Au₂BIn₂ in Immm, orthorhombic by r2SCAN => volume of the unit cell 194.0 Å³, number of atoms in the cell 10
C₃Hf₄In in P6₃/mmc, hexagonal by r2SCAN => volume of the unit cell 240.0 Å³, number of atoms in the cell 16
Ag₂PtSc in P4/mmm, tetragonal by r²SCAN-L => volume of the unit cell (Z = 1) 71.06 Å³
C₁₂H₂₈B₁₀Si₂ in C2/m, monoclinic by r²SCAN+rVV10 => volume of the unit cell (Z = 2) 1029 Å³
ordered AlP₀.₂As₀.₈ in I4̄m2, tetragonal by PET-OMAD-S+D3(BJ) (machine-learned potential) => volume of the unit cell (20 atoms) 435.2 Å³
AcCsS₂ in P6₃/mmc, hexagonal by HSEsol => volume of the unit cell 270.6 Å³, number of atoms in the cell 8
Co₂PdSe₁₂Ta₄ in C2/m, monoclinic by r²SCAN+rVV10 => volume of the unit cell 812.8 Å³, number of atoms in the cell 38, volume per atom 21.39 Å³
CsErZnTe3 in Cmcm by r²SCAN+rVV10 => volume of the unit cell 841.0 Å³, number of atoms in the cell 24
chalcopyrite CdSnAs2 in I-42d by vdW-DF-cx => volume of the unit cell (16 atoms) 449.9 Å³, volume per atom 28.12 Å³
ilmenite-type BiNaO₃ by PBEsol => volume of the unit cell (hexagonal axes, 30 atoms) 436.1 Å³
SrMg2As2 in P-3m1 by PBEsol => volume of the unit cell 123.1 Å³, number of formula units Z 1
In4AlN2Sb3 in R3m by MS0 => volume of the unit cell (hexagonal axes, Z = 3) 755.1 Å³, volume per atom 25.17 Å³
RuTa in P2/m, monoclinic by r2SCAN => volume of the unit cell (Z = 6) 189.4 Å³
Co₂PbSn₃ in Fmm2, orthorhombic by r2SCAN => volume of the unit cell (24 atoms) 448.1 Å³
3C-CSi by rev-vdW-DF2 => volume of the unit cell 83.53 Å³, number of atoms in the cell 8
BeCd4S5 in R3m by r2SCAN => volume of the unit cell (hexagonal axes) 697.5 Å³, number of formula units Z 3
CoSn₂ in I4/mcm, tetragonal by r2SCAN => volume of the unit cell (12 atoms) 216.2 Å³, volume per atom 18.01 Å³
Al₅Co₄Si in C2/m, monoclinic by r2SCAN => volume of the unit cell (Z = 2) 260.0 Å³, volume per atom 13.00 Å³
Cl₂HLa in P6₃/mmc, hexagonal by rev-vdW-DF2 => volume of the unit cell 180.2 Å³, number of atoms in the cell 8
RhSb3Se3S5 in Cm by rev-vdW-DF2 => volume of the unit cell 557.5 Å³, number of formula units Z 2, volume per atom 23.23 Å³
Pt3AgZn4 in I4/mmm by r2SCAN => volume of the unit cell 230.4 Å³, number of atoms in the cell 16
C₂SiZr in P6₃mc, hexagonal by r2SCAN => volume of the unit cell (8 atoms) 106.6 Å³
CsO₈TmW₂ in C2/c, monoclinic by HSE06 => volume of the unit cell 650.9 Å³, number of formula units Z 4
CaO₄Ti₂ in Cmcm, orthorhombic by r2SCAN => volume of the unit cell (28 atoms) 299.0 Å³